| compound | symmetry | theory | result |
|---|---|---|---|
| rock-salt strontium selenide | - | PBE | cell volume (8 atoms) 249.6 Å³; volume per atom 31.20 Å³ |
| Lu5Ge3 | P63/mcm | r²SCAN | volume of the conventional unit cell (16 atoms) 364.2 Å³; volume per atom 22.76 Å³ |